DFT results

- Ba₃Nb₆Si₄O₂₆ (space group P-62m): r²SCAN conventional cell volume (39 atoms) 547.2 Å³
- IrCo₂Al₃ (space group Cmmm): r²SCAN+rVV10 conventional cell volume 144.1 Å³, number of atoms in the cell 12